crystal; space group; theory; result
K3Se6U2Y; C2/m, #12; r2SCAN+rVV10 shifted to the HSE06 gap; "index of refraction at 19° to the b-axis for a wavelength of 589 nm 2.10; n (λ = 589 nm, E at 23° to a) 2.30; refractive index at 6° from [001] at a wavelength of 589 nm 2.23"
Gd4S12Si3; R3c, #161; r2SCAN shifted to the HSE06 gap; "refractive index perpendicular to the c axis at 589 nm 2.60; refractive index n in the crystallographic c direction at λ = 589 nm 2.61"
GaSbI; C2/m; r2SCAN+rVV10 shifted to the HSE06 gap; "refractive index approximately perpendicular to (001) at a wavelength of 589 nm 2.90; n (E ∥ b, λ = 589 nm) 3.33; n (λ = 589 nm, E at 5° to a) 4.22"
Bi2Se4Sn; Cmcm, #63; r2SCAN+rVV10 shifted to the HSE06 gap; "refractive index along the a axis at 589 nm 6.20; n (E ∥ b, λ = 589 nm) 5.97; refractive index n in the crystallographic c direction at λ = 589 nm 4.92"
As5ISr8; I-4, #82; r2SCAN+rVV10 shifted to the HSE06 gap; "refractive index perpendicular to the c axis at 589 nm 3.40; refractive index n in the crystallographic c direction at λ = 589 nm 3.48"
RbKNpO4; I4mm; r2SCAN shifted to the HSE06 gap; "refractive index perpendicular to the c axis at 589 nm 1.94; refractive index n in the crystallographic c direction at λ = 589 nm 1.92"
CsSrAsSe4; P21/m; r2SCAN+rVV10 shifted to the HSE06 gap; "refractive index at 43° from [001] at a wavelength of 589 nm 2.32; n (λ = 589 nm, E at 24° to a) 2.49; n (E ∥ b, λ = 589 nm) 2.68"
Br6KMnV; C2/c, #15; r2SCAN+U+rVV10 shifted to the HSE06 gap; "refractive index at 13° from [001] at a wavelength of 589 nm 1.91; n (E ∥ b, λ = 589 nm) 1.98; n (λ = 589 nm, E at 14° to a) 2.00"